Computed values

r2SCAN predicts that Ru₂CoZrC (No. 123) has an energy of formation of -0.28 eV per atom.
r2SCAN gives SnAuEu (No. 44) a states at the Fermi level per eV per atom of its element (Eu 5d) of 0.33, a states at the Fermi level per eV per atom of its element (Eu 4f) of 0.66, a states at the Fermi level per eV per atom of its element (Au 5d) of 0.065, a states at the Fermi level per eV per atom of its element (Sn 5s) of 0.021 and a states at the Fermi level per eV per atom of its element (Sn 5p) of 0.34.